DFT results

crystal & symmetry & theory & result \\
\hline
Sc2Bi2S3 & R-3m & PBE+D3(BJ) & cell volume (hexagonal axes, 21 atoms) 509.6 Å³ \\
MnP-type PtSi & - & r²SCAN & cell volume (8 atoms) 120.6 Å³ \\
Mn2B2Si & Cmmm & HSE06 & cell volume (Z = 2) 81.99 Å³; volume per atom 8.199 Å³ \\
Ba5Se4Te & Immm & AM05 & cell volume 744.9 Å³; number of formula units Z 2 \\
ordered Sn0.8Ge0.2Te & I4 & PET-OMAD-S (machine-learned potential) & cell volume 600.3 Å³; number of atoms in the cell 20 \\
BaIn2Te4 & I4/m & r²SCAN+rVV10 & cell volume 527.2 Å³; number of atoms in the cell 14 \\
LaSbSiO6 & P312 & r²SCAN & cell volume 113.8 Å³; number of formula units Z 1; volume per atom 12.64 Å³ \\
Y8FeSb3Te4 & R-3m & GGA-PBEsol & cell volume (hexagonal axes, Z = 3) 1333 Å³ \\
Zn6Fe10S21 & P1 & r²SCAN & cell volume (Z = 1) 762.9 Å³; volume per atom 20.62 Å³ \\
AlZrBr7 & Pc & r²SCAN+rVV10 & cell volume 642.2 Å³; number of formula units Z 2; volume per atom 35.68 Å³ \\
Hf4CoSe8 & C2/m & PET-OMat-S (machine-learned potential) & cell volume 589.2 Å³; number of atoms in the cell 26 \\
Nb3C2 & P63/mmc & PET-OMat-S (machine-learned potential) & cell volume (10 atoms) 136.6 Å³; volume per atom 13.66 Å³ \\
Cs2TlSbBr6 & P21/c & r²SCAN+rVV10 & cell volume 780.8 Å³; number of atoms in the cell 20 \\
K2AlF5 & P4/mmm & PET-MAD-S 1.6+D3(BJ) (machine-learned potential) & cell volume 125.8 Å³; number of formula units Z 1; volume per atom 15.73 Å³ \\
CuPt-ordered In2PAs & R3m & SevenNet-l3i5 (machine-learned potential) & cell volume (hexagonal axes) 336.4 Å³; number of formula units Z 3 \\
Ce3PN5 & I4/mcm & r²SCAN & cell volume 480.6 Å³; number of atoms in the cell 36 \\